Calculations on Ac4 Br5 Sb1 in No. 12 with r2SCAN+rVV10 yield a mean Bader charge (Ac) of 1.55 e, a mean Bader charge (Sb) of -2.04 e and a mean Bader charge (Br) of -0.83 e.
With DFT (r2SCAN), we obtain for Ag1 Sc2 Zr1 in No. 44 a mean Bader charge (Sc) of 1.19 e, a mean Bader charge (Zr) of -0.49 e and a mean Bader charge (Ag) of -1.89 e.
Calculations on Al3 Mn1 Pd4 in No. 166 with DFT (r2SCAN) yield a mean Bader charge (Mn) of 0.86 e, a mean Bader charge (Pd) of -1.54 e and a mean Bader charge (Al) of 1.77 e.
Calculations on Al1 H5 in No. 10 with r2SCAN+rVV10 yield a mean Bader charge (Al) of 2.39 e and a mean Bader charge (H) of -0.48 e.
Calculations on C2 Hf1 Ta1 in No. 166 with DFT (r2SCAN) yield a mean Bader charge (Hf) of 2.03 e, a mean Bader charge (Ta) of 2.04 e and a mean Bader charge (C) of -2.04 e.
Calculations on ScNb5 in Cmmm with DFT (r2SCAN) yield a mean Bader charge (Sc) of 1.29 e and a mean Bader charge (Nb) of -0.26 e.
With DFT (r2SCAN), we obtain for Ga2 Te2 Ti5 in No. 64 a mean Bader charge (Ti) of 1.15 e, a mean Bader charge (Ga) of -1.50 e and a mean Bader charge (Te) of -1.37 e.
With DFT (r2SCAN), we obtain for Ga3 Sc1 in No. 194 a mean Bader charge (Sc) of 1.45 e and a mean Bader charge (Ga) of -0.48 e.
With DFT (r2SCAN), we obtain for Ga1 Pd1 Pt1 Sc1 in No. 216 a mean Bader charge (Sc) of 1.66 e, a mean Bader charge (Pd) of -0.71 e, a mean Bader charge (Pt) of -1.38 e and a mean Bader charge (Ga) of 0.42 e.
With DFT (r2SCAN), we obtain for Mn1 Mo1 Nb1 W1 in No. 216 a mean Bader charge (Nb) of 0.87 e, a mean Bader charge (W) of -0.22 e, a mean Bader charge (Mo) of -0.34 e and a mean Bader charge (Mn) of -0.31 e.
With DFT (r2SCAN), we obtain for Zn3GaO4 in I-42m a mean Bader charge (Zn) of 1.17 e, a mean Bader charge (Ga) of 1.77 e and a mean Bader charge (O) of -1.32 e.
With DFT (r2SCAN), we obtain for CsPrP4O12 in P21 a mean Bader charge (Cs) of 0.93 e, a mean Bader charge (Pr) of 2.44 e, a mean Bader charge (P) of 3.87 e and a mean Bader charge (O) of -1.57 e.